With r²SCAN, we obtain for BaTi4N6 in Cmcm a n(Ba 5p) per atom summed over filled states of 5.9, a mean energy of the filled barium 5p states measured from the valence band edge of -11.37 eV, a n(Ti 3d) per atom summed over filled states of 2.2, a mean energy of the filled titanium 3d states measured from the valence band edge of -3.21 eV, a n(N 2p) per atom summed over filled states of 4.2 and a mean energy of the filled nitrogen 2p states measured from the valence band edge of -2.89 eV.